- zinc-blende AlP (F-43m): PET-OMat-S+D3(BJ) (machine-learned potential) volume of the unit cell 162.1 Å³, number of formula units Z 4
- NiAs-type TiS: DFT (LDA) volume of the unit cell 55.89 Å³, number of formula units Z 2
- HfTiSe4 (C2/m): rVV10 volume of the unit cell 290.2 Å³, number of atoms in the cell 12
- Mn5Ga2Pb (I-4m2): DFT (r2SCAN) (remark: not the ground state) volume of the unit cell 261.8 Å³, number of atoms in the cell 16
- AcHBrCl (R3m): r2SCAN+rVV10 volume of the unit cell (hexagonal axes, Z = 3) 313.1 Å³
- LiSrAgSiS4 (I-4): HSE06+D3 volume of the unit cell (16 atoms) 319.8 Å³
- GeIBr2 (C2/m): PET-OMat-S+D3(BJ) (machine-learned potential) volume of the unit cell 607.2 Å³, number of atoms in the cell 16
- GaSbP6 (R3m): PET-OMAD-S (machine-learned potential) volume of the unit cell (hexagonal axes, 24 atoms) 452.2 Å³
- Au8Ge (I4/mmm): r2SCAN+rVV10+SOC volume of the unit cell 309.0 Å³, number of formula units Z 2
- ScNbNi6 (Pmm2): MS2 volume of the unit cell (Z = 1) 97.68 Å³, volume per atom 12.21 Å³
- LiFe6Ga6 (Immm): DFT (r2SCAN) volume of the unit cell (Z = 2) 361.7 Å³
- Ag3Au3Sn2 (R3m): SevenNet-l3i5 (machine-learned potential) volume of the unit cell (hexagonal axes, Z = 3) 474.7 Å³
- 1T-TiSe2: DFT (r2SCAN) volume of the unit cell 69.36 Å³, number of formula units Z 1
- Mg5ZnGa4 (P4/mmm): DFT-PBEsol volume of the unit cell 183.8 Å³, number of formula units Z 1
- gamma-TiAl (P4/mmm): DFT (r2SCAN) volume of the unit cell (Z = 1) 32.11 Å³
- Ca4BiI5 (C2/m): r2SCAN+rVV10 volume of the unit cell (Z = 2) 766.8 Å³
- V4WC4 (I4/m): SG4 volume of the unit cell (18 atoms) 176.2 Å³
- MnVSb2Br2 (Pm): DFT (LDA) (remark: doubtful: the cell isn't fully relaxed) volume of the unit cell 130.5 Å³, number of atoms in the cell 6, volume per atom 21.76 Å³
- In2CS (P3m1): MACE-MPA-0 (machine-learned potential) volume of the unit cell (4 atoms) 83.97 Å³
- Ca2In (P-62m): PET-OMAD-S (machine-learned potential) volume of the unit cell (9 atoms) 286.5 Å³, volume per atom 31.83 Å³
- TiMo2As2S2 (P6_3/mmc): DFT (r2SCAN) volume of the unit cell (14 atoms) 247.7 Å³
- Ga2InB3N6 (P-62m): HSE06+D3 volume of the unit cell (12 atoms) 171.2 Å³
- Na2LaYTe4 (P2/m): DFT (LDA) volume of the unit cell 245.8 Å³, number of atoms in the cell 8, volume per atom 30.73 Å³
- BiSe2 (C2/m): r2SCAN+rVV10 volume of the unit cell (24 atoms) 670.3 Å³